DFT results

Cs4USe5 (space group I4) / r2SCAN+rVV10 / energy above hull 76 meV/atom / cohesive energy 3.61 eV/atom / density 4.87 g/cm³ / formation energy with spin-orbit coupling -1.371 eV/atom
NaGaOSe (space group Pmc21) / r2SCAN meta-GGA / energy above hull 9 meV/atom / cohesive energy 3.86 eV/atom / density 3.90 g/cm³
Sr3PdBi2 (space group Pnma) / r2SCAN+rVV10 / energy above hull 0.0 meV/atom / cohesive energy 3.57 eV/atom / density 6.60 g/cm³ / formation energy with spin-orbit coupling -0.990 eV/atom
C16H19NO4 (space group P21) / r2SCAN+rVV10 / energy above hull 224 meV/atom / cohesive energy 4.80 eV/atom / density 1.35 g/cm³
Rh3TeBr7 (space group P3m1) / r2SCAN+rVV10 / energy above hull 11 meV/atom / cohesive energy 3.30 eV/atom / density 5.83 g/cm³ / formation energy with spin-orbit coupling -0.541 eV/atom
Al2CrCl8 (space group Pca2_1) / r2SCAN+U+rVV10 / energy above hull 21 meV/atom / density 2.30 g/cm³
K2Lu(CO3)(PO4) (space group P2_1/m) / r2SCAN meta-GGA / energy above hull 42 meV/atom / cohesive energy 5.63 eV/atom / density 3.45 g/cm³
Rb2HgHCl5 (space group Cmc2_1) / r2SCAN+rVV10 / energy above hull 29 meV/atom / cohesive energy 2.71 eV/atom / density 3.73 g/cm³ / formation energy with spin-orbit coupling -1.456 eV/atom